[r²SCAN] SrIn2Bi in Pmmn, orthorhombic: volume of the conventional unit cell (Z = 2) = 257.9 Å³, volume per atom = 32.24 Å³
[r²SCAN] baddeleyite (ZrO2): volume of the conventional unit cell (12 atoms) = 141.7 Å³, volume per atom = 11.81 Å³
[GGA-PBEsol] Ca2BiTaO6 in P4/mmm: volume of the conventional unit cell (Z = 1) = 148.7 Å³, volume per atom = 14.87 Å³
[GGA-PBEsol] V4CrS4 in I4/m: volume of the conventional unit cell (Z = 2) = 240.8 Å³, volume per atom = 13.38 Å³
[SCAN+rVV10] NbCu7 in Fm-3m, cubic: volume of the conventional unit cell = 396.1 Å³, number of formula units Z = 4, volume per atom = 12.38 Å³
[GGA-PBEsol] RhPtO2 in R-3m, rhombohedral: volume of the conventional unit cell (hexagonal axes) = 140.0 Å³, number of formula units Z = 3, volume per atom = 11.67 Å³
[r²SCAN] GaSbO4 in I41/a: volume of the conventional unit cell = 249.4 Å³, number of formula units Z = 4, volume per atom = 10.39 Å³
[DFT-LDA] Sn3ZnS4 in P3m1: volume of the conventional unit cell (8 atoms) = 213.7 Å³